[r²SCAN] SnSrTeO6 (space group P312): distance to the next valence band = 0.01 eV
[MACE-MPA-0 (machine-learned potential)] Ir3Cr (space group Pm-3m), ε = +3% along [111], all other strain components zero: lowest optical phonon at the zone centre (negative if imaginary) = 83.42 cm⁻¹
[r²SCAN] Zn8Ni4Sr (space group I4/mmm): permittivity at 633 nm (ε1) = -2.5, permittivity at 633 nm (ε2) = 18
[r²SCAN] Ni2CeSrGe4 (space group Amm2): energy of formation = -0.66 eV/atom
[r²SCAN] AlBAs2 (space group I-42d): density = 4.35 g/cm³, energy above competing phases = 152 meV/atom, cohesive energy = 4.10 eV/atom
[r2SCAN+rVV10] bilayer Ta3SeI7 (remark: this method failed a lab check: normal stiffness): normal stiffness = 51.0 GPa/nm
[r2SCAN+rVV10, against HSE06's band edges] BiYAsI3 (space group P3), H_i defect: defect's donor level, below the conduction-band bottom = 1.19 eV, defect's acceptor level, above the valence-band top = 0.17 eV, defect's deepest level, from the nearer band edge = 0.17 eV, formation energy of interstitial H⁺ at the valence-band top = 1.01 eV
[r²SCAN] Nb7Ta2Ti3 (space group Immm): permittivity at 633 nm (ε1) = -5.6, permittivity at 633 nm (ε2) = 12